Simulation summary

PBEsol gives BAlN2 (P-4m2) a lowest optical phonon at the zone centre (negative if imaginary) of 423.4 cm⁻¹, a mean linear thermal expansion coefficient at 300 K of 3.350 10⁻⁶/K, a thermal expansion coefficient across the c axis at 300 K of 3.964 10⁻⁶/K, a thermal expansion coefficient along the c axis at 300 K of 2.121 10⁻⁶/K, a mean Grüneisen parameter at 300 K of 1.008 and a heat capacity at constant pressure at 300 K of 51.88 J/(mol K).